Calculated properties

compound; symmetry; case; theory; remark; result; measured
Hf3ZrO; C2/m; -; DFT-r2SCAN; -; volume 18.5 Å³/atom; -
antiperovskite Mn3ZnN; -; -; DFT-r2SCAN; -; "largest atomic moment 3.02 μB; magnetisation 0.00 T; size of the spin polarisation at Fermi level 0.00 %; lead of parallel spins over the best other order -23 meV per magnetic atom"; ordered moment 0.617 μB (cubic, for Mn, 4.2 K, Mn I site)
ScGa3N4; Cm; -; DFT-r2SCAN; -; "mean on site force constant (Sc) 325 N/m; mean on site force constant (Ga) 267 N/m; mean on site force constant (N) 272 N/m"; -
Ca7H12Cl2; P-6; hole carriers; HSE06+SOC; -; "Seebeck coefficient at 600 K (doping 1e+18 per cm³) 798 μV/K; Seebeck coefficient at 600 K (doping 1e+19 per cm³) 599 μV/K; Seebeck coefficient at 600 K (doping 1e+20 per cm³) 401 μV/K; Seebeck coefficient at 600 K (doping 1e+21 per cm³) 201 μV/K"; -
Ba2AgGa4Al3; P-4m2; -; DFT-r2SCAN; -; "states at the Fermi level per eV per atom of its element (Ba 5d) 0.38; states at the Fermi level per eV per atom of its element (Ag 4d) 0.082; states at the Fermi level per eV per atom of its element (Ga 4s) 0.049; states at the Fermi level per eV per atom of its element (Ga 4p) 0.39; states at the Fermi level per eV per atom of its element (Al 3p) 0.22"; -
RuCuZnAl; Pmmm; -; DFT-r2SCAN; -; "interband ε2 (3 eV) 12; interband ε2 (5 eV) 7.3"; -
Pt2NiCu5; Pmmm; neutral Cu on the Pt site (Cu_{Pt}), calculated in a cell of 32 atoms; DFT-HSE06; -; density of states within about 0.4 eV of the Fermi level 0.377 states/eV per atom; -
Cs3CdBr5; I4/mcm; conduction-band electrons; HSE06+SOC; -; "highest power factor over relaxation time (300 K) 2.7 ×10¹⁰ W/(m K² s); highest power factor over relaxation time (600 K) 7.0 ×10¹⁰ W/(m K² s); highest power factor over relaxation time (900 K) 11 ×10¹⁰ W/(m K² s)"; -
a-Ge30As35Se35 (at.%); -; -; r²SCAN with HSE06's shift; a learned potential made the glass; refractive index at 1550 nm 3.665; -
Cr2NiRu; I4/mmm; -; DFT-r2SCAN; -; mean interband ε2 from 800 to 2500 nm 61; -
LaNiSi2; Cmmm; -; DFT-r2SCAN; -; "electrons per atom (filled shells, Si 3p) 2.9; band centre from the Fermi level (filled shells, Si 3p) -3.42 eV"; -
Ni2Cu3Au3; P2/m; on the lattice of Pt2Cu3Au3; DFT-r2SCAN; -; magnetic moment 0.19 μB/atom; -